When NaCa2BiCl8 [P2/m] is calculated with r2SCAN+rVV10, the hole mass (at 12° from [10−1]) is 1.3 m_e, the hole mass (at 15° from [101]) is 2.3 m_e and the hole mass (along b) is 4.0 m_e. When MoF5 (molybdenum(V) fluoride) [C2/m] is calculated with r2SCAN+U+rVV10, the hole mass (along [10−1]) is 4.8 m_e. We ran r2SCAN on PbOs(PO4)2 [C2/m] and found that its hole mass (along c) is 1.0 m_e, its hole mass (along b) is 2.9 m_e and its hole mass (normal to the bc plane) is 26 m_e. We ran r2SCAN on PtS (platinous sulfide) [P42/m] and found that its hole mass (in the ab plane) is 0.70 m_e and its hole mass (along c) is 6.4 m_e. When PbAlPuO6 [P-31c] is calculated with r2SCAN, the hole mass (in the ab plane) is 2.1 m_e and the hole mass (along c) is 1.1 m_e. When SrCaSn [P21/m] is calculated with r2SCAN, the hole mass (along b) is 0.46 m_e, the hole mass (at 2° from a) is 0.87 m_e and the hole mass (at 2° from the normal to the ab plane) is 5.9 m_e. We ran r2SCAN on HgSiF6 (mercuric silicofluoride) [R-3] and found that its hole mass (in the ab plane) is 3.4 m_e and its hole mass (along c) is 3.6 m_e. When Li8HfO6 [R-3] is calculated with r2SCAN, the hole mass (in the ab plane) is 3.9 m_e and the hole mass (along c) is 1.6 m_e. When CuHgSI [Pna21] is calculated with r2SCAN+rVV10, the hole mass (along a) is 0.75 m_e, the hole mass (along b) is 1.9 m_e and the hole mass (along c) is 3.0 m_e. We ran r2SCAN on RbMgInF6 [Imma] and found that its hole mass (along a) is 3.0 m_e, its hole mass (along b) is 13 m_e and its hole mass (along c) is 22 m_e. We ran r2SCAN+U on Sr4CrRuO8 [Cmmm] and found that its hole mass (along a) is 1.7 m_e, its hole mass (along c) is 2.3 m_e and its hole mass (along b) is 5.6 m_e. When BaMgSnS4 [Fdd2] is calculated with r2SCAN+rVV10, the hole mass (along b) is 0.83 m_e, the hole mass (along c) is 3.1 m_e and the hole mass (along a) is 4.1 m_e. When Hg2C2S3I4 [P21/c] is calculated with r2SCAN+rVV10, the hole mass (at 5° from a) is 5.2 m_e, the hole mass (along b) is 6.3 m_e and the hole mass (at 5° from the normal to the ab plane) is 29 m_e. We ran r2SCAN on AgPdRhO4 [Imma] and found that its hole mass (along c) is 1.2 m_e, its hole mass (along b) is 2.1 m_e and its hole mass (along a) is 6.1 m_e. When Rb2Ba3Br8 [C2/m] is calculated with r2SCAN+rVV10, the hole mass (at 7° from a) is 4.6 m_e, the hole mass (along b) is 12 m_e and the hole mass (at 7° from the normal to the ab plane) is 35 m_e. We ran r2SCAN+rVV10 on RbCeAuS3 [Cmcm] and found that its hole mass (along a) is 0.68 m_e, its hole mass (along c) is 2.6 m_e and its hole mass (along b) is 41 m_e. We ran r2SCAN on CsGaCr2O8 [P-3m1] and found that its hole mass (in the ab plane) is 1.9 m_e. We ran r2SCAN+U+rVV10 on TlCoIrCl6 [C2] and found that its hole mass (at 15° from c) is 2.4 m_e, its hole mass (at 15° from the normal to the bc plane) is 4.3 m_e and its hole mass (along b) is 5.0 m_e. We ran r2SCAN+rVV10 on Tl2HfBr5Cl [I4mm] and found that its hole mass (in the ab plane) is 1.5 m_e and its hole mass (along c) is 0.94 m_e. When Ti2Pd2SnGe [Pm] is calculated with r2SCAN, the hole mass (along b) is 1.1 m_e, the hole mass (at 7° from the normal to the bc plane) is 1.2 m_e and the hole mass (at 7° from c) is 1.4 m_e. We ran r2SCAN on Ra2AcRuO6 [C2/m] and found that its hole mass (along b) is 2.1 m_e, its hole mass (along c) is 2.4 m_e and its hole mass (normal to the bc plane) is 30 m_e. When Na3InCr2O6 [C2/m] is calculated with r2SCAN+U, the hole mass (at 2° from the normal to the ab plane) is 12 m_e and the hole mass (across that direction) is 3.7 m_e. When Ba3OTe2 [Pnma] is calculated with r2SCAN+rVV10, the hole mass (along b) is 0.39 m_e, the hole mass (along a) is 2.6 m_e and the hole mass (along c) is 2.8 m_e. We ran r2SCAN+rVV10 on CsKCuCl4 [P21/m] and found that its hole mass (along b) is 0.96 m_e, its hole mass (at 13° from the normal to the bc plane) is 17 m_e and its hole mass (at 13° from c) is 34 m_e. We ran r2SCAN+rVV10 on α-ZnC2O4·2H2O and found that its hole mass (along b) is 0.60 m_e and its hole mass (at 7° from the normal to the ab plane) is 41 m_e. We ran r2SCAN on Ca8P5Cl [I-4] and found that its hole mass (in the ab plane) is 0.70 m_e and its hole mass (along c) is 1.0 m_e. We ran r2SCAN+rVV10 on CsLiRuCl6 [P312] and found that its hole mass (in the ab plane) is 8.6 m_e and its hole mass (along c) is 28 m_e. We ran r2SCAN+rVV10 on Al3Te3I [Pnma] and found that its hole mass (along b) is 1.9 m_e, its hole mass (along c) is 7.6 m_e and its hole mass (along a) is 8.9 m_e. When MnP2O6 (manganese(II) metaphosphate) [C2/c] is calculated with r2SCAN+U, the hole mass (at 3° from c) is 27 m_e and the hole mass (along b) is 46 m_e. When C16H30N2O4 [C2] is calculated with r2SCAN+rVV10, the hole mass (along c) is 9.6 m_e and the hole mass (along b) is 31 m_e. When MgVTeO6 [P-31c] is calculated with r2SCAN, the hole mass (in the ab plane) is 5.0 m_e and the hole mass (along c) is 14 m_e. We ran r2SCAN+rVV10 on RbKBr2 [R-3m] and found that its hole mass (in the ab plane) is 3.1 m_e and its hole mass (along c) is 3.1 m_e.